DFT results

Compound, Symmetry, Theory, Result
CuGaBrCl3, P1, r2SCAN+rVV10, "bromine 4p band centre (filled states only, valence band top at zero) -3.31 eV; Cl 3p electron count per atom (filled states) 5.4; chlorine 3p band centre (filled states only, valence band top at zero) -3.96 eV"
RbNa3(O2)4, I4/mmm, DFT (r2SCAN), shortest O–O bond length 1.34 angstrom; minimum sodium–oxygen bond distance d_min 2.38 angstrom; minimum rubidium–oxygen bond distance d_min 2.84 angstrom